LiGa3 (space group P4_2/mnm, No. 136) | DFT (PBEsol) | unit cell volume: 274.2 Å³ | number of atoms in the cell: 16
MgGeAs2 (magnesium germanium diarsenide) (space group I-42d, No. 122) | PET-OMat-S+D3(BJ) (machine-learned potential) | conventional cell volume (16 atoms): 393.2 Å³ | volume per atom: 24.58 Å³
Zr3Pd4BiAs3 (space group I222, No. 23) | r2SCAN meta-GGA | cell volume (Z = 2): 470.0 Å³ | volume per atom: 21.36 Å³
RbZnCrF6 (space group P312, No. 149) | r2SCAN meta-GGA | volume of the conventional unit cell: 147.1 Å³ | number of atoms in the cell: 9 | volume per atom: 16.34 Å³
ZrW2S6 (space group P-3m1, No. 164) | rev-vdW-DF2 | volume of the conventional unit cell (Z = 1): 171.3 Å³
CdSe (cadmium(II) selenide) (space group P3_121, No. 152) | r2SCAN meta-GGA | cell volume V (6 atoms): 152.0 Å³ | volume per atom: 25.34 Å³
IrCoGeSi (space group P21) | MACE-MPA-0 (machine-learned potential) | volume of the conventional unit cell: 102.9 Å³ | number of formula units Z: 2
Ba(IO3)2·H2O (space group C2/c) | PBE0 | volume of the conventional unit cell (48 atoms): 736.8 Å³